Computed values

ZnCo4Se8 (F-43m)
functional: r2SCAN
reflectance (450 nm): 37 %
reflectance (550 nm): 41 %
reflectance (633 nm): 42 %
reflectance (650 nm): 41 %

PdGa$_2$I$_8$ (C2/m)
functional: r²SCAN+rVV10 shifted to the HSE06 gap
refractive index at 589 nm (at 28° from c): 2.29
refractive index at 589 nm (along b): 2.82
refractive index at 589 nm (at 33° from a): 3.16